Calculated properties

compound  symmetry  theory  ħω_max [meV]
YbAl2Si2  P-3m1  PBEsol + spin-orbit coupling  48
Cu3Au-type ScPt3  -  PBEsol + spin-orbit coupling  34
CsGa7  R-3m  r²SCAN  31